Calculated properties

Crystal, Symmetry, System, Functional, "Defect's donor level by HSE06, below the conduction-band bottom [eV]", "Defect's acceptor level by HSE06, above the valence-band top [eV]", "Defect's deepest level by HSE06, from the nearer band edge [eV]"
BeZn3S4, "R3m, rhombohedral", F(i), the study of a defect in HSE06 (with r2SCAN's lattice and size correction), 2.73, 1.08, 1.08